Computed values

1. SnPbRbBr5 (No. 15): r²SCAN+rVV10 volume 38 Å³/atom
2. C2/m Ni3Sn4(001) on P63/mmc Hf(10-11): r²SCAN+rVV10 work of separation 3.31 J/m², shortest distance across 2.50 Å, contact potential 0.43 eV
3. BaErCuSe3 (Cmcm), at 600 K: r²SCAN+rVV10 median free path (heat carriers) 12 nm, median speed (heat carriers) 1.8 km/s, median lifetime (heat carriers) 6.6 ps
4. Ga2WTi2 (No. 127): DFT-r2SCAN colour CIELAB (L*) 75, colour CIELAB (a*) 0.00, colour CIELAB (b*) 0.00, colour CIELAB (C*) 0.00
5. RaI2 (Fm-3m): DFT-r2SCAN shear modulus 7 GPa, Young's modulus 19 GPa
6. GaFe4V (No. 12): r²SCAN+SOC magnetic anisotropy constant 0.63 MJ/m³, magnetic anisotropy energy 0.058 meV per magnetic atom, magnetic anisotropy field 1.2 T, magnetic hardness parameter 0.70, bound on the energy product 322 kJ/m³, spin magnetisation 1.27 T
7. Ni6Rh2Zn (C2/m): DFT-r2SCAN mean Bader charge (Ni) 0.06 e, mean Bader charge (Rh) -0.37 e, mean Bader charge (Zn) 0.37 e
8. Ru2FeZr3 (No. 123), Ru-99 Moessbauer spectrometry: DFT-r2SCAN isomer shift against Ru metal (Ru) -0.03 mm/s, quadrupole coupling (Ru) 0.04 mm/s, field gradient Vzz (Ru) 0.49 ×10²¹ V/m², field gradient's asymmetry (Ru) 0.00
9. SrGe2 (P-3m1): r²SCAN+SOC (remark: The undoped crystal's own electrons and holes change the coefficient by 10 μV/K or more up to 10²⁰ per cm³ at 300 K, up to 10²⁰ at 600 K and up to 10²⁰ at 900 K, and the second set's often at heavier doping and lower temperature too. Those values, of which some even have their sign reversed, hang on the overlap, and on giving electrons and holes the same relaxation time. r2SCAN can close a real gap. HSE06 gives these bands no gap) undoped conductivity over relaxation time (300 K) 51 ×10¹⁸ per Ω m s, undoped conductivity over relaxation time (600 K) 55 ×10¹⁸ per Ω m s, undoped conductivity over relaxation time (900 K) 60 ×10¹⁸ per Ω m s
10. ordered Ba0.8Ca0.2Te (No. 166), 300 K: r²SCAN+rVV10 frequency below which heat is carried (50%) 48 cm-1, frequency below which heat is carried (90%) 86 cm-1
11. Cu3AlTe4 (I-42m), +1% uniaxial strain along [001]: DFT-PBEsol density of states within about 0.2 eV of the Fermi level 0.582 states/eV per atom, energy relative to the unstrained cell 0.143 meV/atom, uniaxial stress, positive in tension 0.233 GPa
12. MnRh2Pt (P4/mmm): DFT-r2SCAN unscreened plasma energy of free electrons 4.90 eV, lowest plasmon 22.15 eV, plasmonic quality −ε1/ε2 at 633 nm 0.61, sunlight absorbed by an opaque piece 26 %, daylight through a 10 nm film 17 %, mean interband ε2 from 800 to 2500 nm 78
13. ZnO-Ga2O3-HfO2 glass (molar ratio 67.9:19:13.1): r²SCAN with HSE06's shift (remark: a learned potential made the glass) refractive index at 633 nm 1.986
14. LuInO3 (P63cm), at 300 K: DFT-r2SCAN frequency below which heat is carried (50%) 50 cm-1, frequency below which heat is carried (90%) 122 cm-1
15. ZnIn2Ga (P4/mmm): DFT-r2SCAN field gradient Vzz (Zn) -0.68 ×10²¹ V/m², field gradient's asymmetry (Zn) 0.00, quadrupole coupling size (Zn) 1.99 MHz, highest NQR line (Zn) 0.598 MHz, field gradient Vzz (Ga) -0.57 ×10²¹ V/m², field gradient's asymmetry (Ga) 0.00
16. RuCoYP2 (No. 119): DFT-r2SCAN reflectance (450 nm) 45 %, reflectance (550 nm) 49 %, reflectance (633 nm) 48 %, reflectance (650 nm) 48 %
17. RuP2 (010) (Pnnm)/MgTi2O5 (001) (Cmcm): r²SCAN+rVV10 work of separation 0.888 J/m², shortest distance across 2.62 Å, interface dipole 1.42 eV
18. U2FeSe5 (No. 15): DFT-r2SCAN elastic constant (C44) 40.5 GPa, elastic constant (C55) 42.7 GPa, elastic constant (C66) 31.9 GPa, elastic constant (C15) 2.5 GPa, elastic constant (C25) -1.0 GPa, elastic constant (C35) 1.0 GPa
19. ScS (100) (Fm-3m)/MoTe2 (0001) (P63/mmc): r²SCAN+rVV10 (remark: this method failed a lab check: work of separation) work of separation 0.51 J/m²
20. ZrS3 (001) (P21/m)/Bi2Te2S (0001) (R-3m): r²SCAN+rVV10 work of separation 0.277 J/m², shortest distance across 3.75 Å, interface dipole -0.0187 eV
21. 2H-gallium phosphide, gallium-on-phosphorus antisite defect: r²SCAN with HSE06 band edges transition level above valence band (+1/0) 0.32 eV, transition level below conduction band (+1/0) 1.85 eV, transition level above valence band (0/-1) 0.70 eV, transition level below conduction band (0/-1) 1.46 eV, transition level above valence band (-1/-2) 1.19 eV, transition level below conduction band (-1/-2) 0.97 eV
22. Cs2KMoF6 (Fm-3m): CHGNet 0.3.0 (machine-learned potential) lowest optical phonon at the zone centre (negative if imaginary) -46.17 cm⁻¹
23. CuBaTe2O7 (No. 40): DFT-r2SCAN distance to the next valence band of its spin 0.01 eV
24. Ni2MgP (No. 62): DFT-r2SCAN mean Bader charge (Mg) 1.63 e, mean Bader charge (Ni) -0.35 e, mean Bader charge (P) -0.94 e
25. Au (111)/polar orthorhombic hafnia-structured ZrO2 (210) interface: r²SCAN+rVV10 with HSE06 band edges electron barrier 2.80 eV [experiment: Au on ZrO2: Schottky barrier for electrons = 3.5 eV (ALD film on (100) Si, internal photoemission)]
26. Ni7Ba2F18 (No. 2): r²SCAN+U bulk over shear modulus 2.19, longitudinal sound speed 5.13 km/s, transverse sound speed 2.73 km/s, mean sound speed 3.06 km/s, Debye temperature 394 K, minimum lattice thermal conductivity 1.1 W/(m K)
27. Al8ZrC7 (No. 166): HSE06+SOC undoped carriers of each sign (300 K) 2.2e+17 per cm³, undoped carriers of each sign (600 K) 1.1e+19 per cm³, undoped carriers of each sign (900 K) 4.6e+19 per cm³
28. BiY2SbO8 (No. 65): DFT-r2SCAN field gradient Vzz (Y) 4.18 ×10²¹ V/m², field gradient's asymmetry (Y) 0.16, field gradient Vzz (Bi) 38.5 ×10²¹ V/m², field gradient's asymmetry (Bi) 0.93, quadrupole coupling size (Bi) 393 MHz, highest NQR line (Bi) 60.6 MHz
29. RuNb2Hf2 (No. 139): DFT-r2SCAN shear modulus 62.9 GPa, Young's modulus 167 GPa, Poisson ratio 0.33, density 11.7 g/cm³, hydrostatic bulk modulus 163 GPa, universal anisotropy index 0.27
30. GaAlB2N4 (Cm): DFT-PBEsol longitudinal speed of sound in a polycrystal 10.58 km/s, transverse speed of sound in a polycrystal 6.277 km/s, elastic Debye temperature 1028 K
31. ordered PbZr0.5Ti0.5O3 (No. 160), zirconium-on-titanium antisite defect, at the chemical potential limit most favorable to the defect: r²SCAN with HSE06 band edges formation energy with Fermi level in mid gap 0.05 eV
32. ordered CdSiP0.5Sb0.5As (No. 5), uniaxial [010] strain of +1%: PET-MAD-S 1.6 (machine-learned potential) lowest optical phonon at the zone centre (negative if imaginary) 49.05 cm⁻¹